Computed values

Crystal, Space group, System, Method, Result
La2Pt3ZnGa4, P-4m2, -, r²SCAN, calculated band gap with spin-orbit coupling 0.00 eV
Mn6CoPt, P4/mmm, -, r²SCAN, calculated band gap with spin-orbit coupling 0.00 eV
monoclinic Sr2Pd6SiSb, "C2/m, no. 12", -, r²SCAN, calculated band gap with spin-orbit coupling 0.00 eV
Co4Ge3Sb6Te3, R-3, "temperature: 300, carriers: electrons, doping: 19", r2SCAN's bands with HSE06's correction to the gap (with spin-orbit coupling), calculated band gap with spin-orbit coupling 0.94 eV
tetragonal intermetallic SrPtAuAl2, "P4/nmm, no. 129", -, r²SCAN, calculated band gap with spin-orbit coupling 0.00 eV
tetragonal lanthanum niobium iridium germanide (La2NbIr4Ge3), "P-4m2, no. 115", -, r²SCAN, calculated band gap with spin-orbit coupling 0.00 eV
tetragonal intermetallic Ta2ReBe2, "P4/mbm, no. 127", -, r²SCAN, calculated band gap with spin-orbit coupling 0.00 eV
tetragonal intermetallic MnRuIr2, "I4/mmm, no. 139", -, r²SCAN, calculated band gap with spin-orbit coupling 0.00 eV
Sr0.021Cd0.979S, "P6_3mc, no. 186", randomly substituted solid solution, HSE06, calculated band gap with spin-orbit coupling 2.25 eV
Hf4Cu2S, C2/m, -, r²SCAN, calculated band gap with spin-orbit coupling 0.00 eV
monoclinic LiCmP4O12, "C2/c, no. 15", -, r²SCAN, calculated band gap with spin-orbit coupling 3.95 eV
tetragonal intermetallic NiPt4Ag, "P4/mmm, no. 123", -, r²SCAN, calculated band gap with spin-orbit coupling 0.00 eV
Sr3AuGa3Ge2, P-62m, -, r²SCAN, calculated band gap with spin-orbit coupling 0.00 eV
tetragonal intermetallic CuAu2Zn, "I-4m2, no. 119", -, r²SCAN, calculated band gap with spin-orbit coupling 0.00 eV
tetragonal lanthanum gold telluride (La5AuTe4), "I4/m, no. 87", -, r2SCAN+rVV10, calculated band gap with spin-orbit coupling 0.00 eV
In0.2Sc1.8Si2O7, "C2/m, no. 12", randomly substituted solid solution, HSE06, calculated band gap with spin-orbit coupling 6.31 eV; calculated gap bowing 3.11 eV
YbRhIn5, P4/mmm, -, r²SCAN, calculated band gap with spin-orbit coupling 0.00 eV
monoclinic intermetallic Y8CoAu2, "C2/m, no. 12", -, r²SCAN, calculated band gap with spin-orbit coupling 0.00 eV